First-principles data

| Crystal | Symmetry | Case | Functional | Remark | Result | measured |
|---|---|---|---|---|---|---|
| orthorhombic CrAlCa2O5 | No. 46 | - | r²SCAN+U and HSE06 | - | largest longitudinal piezoelectric stress constant 0.52 C m⁻²; maximum d33 over all directions 2.7 pC/N; maximum shear piezoelectric response d_shear 5.3 pC/N; hydrostatic charge coefficient dh (absolute value) 2.1 pC/N; effective g33 along the optimum direction 28.0 mV m/N; max. coupling kt² 1.2 % | - |
| orthorhombic ScCuSrSe2S | No. 63 | zirconium dopant on a scandium site (Zr_Sc) | HSE06 | further charges may be stable | (0/+1) donor level above the valence band 1.35 eV; (0/+1) donor level below the conduction band 0.27 eV | - |
| monoclinic gallium(III) telluride | No. 9 | - | r²SCAN+rVV10 | - | conduction-band effective mass 0.30 m_0 | Ga2Te3 (α, cubic, F-43m): electron mass = 0.39 m_e |
| orthorhombic Pt3NiMn | No. 63 | - | r2SCAN | - | plasma frequency 3.87 eV; √⟨v_F²⟩ 3.43 ×10⁵ m/s; product of electrical resistivity ρ and carrier mean free path λ 13.8 ×10⁻¹⁶ Ω m²; minimum unscreened plasma frequency 2.49 eV; maximum plasma frequency 4.45 eV; product of bulk resistivity and mean free path (ρ0λ) along the optimal axis 10.6 ×10⁻¹⁶ Ω m² | - |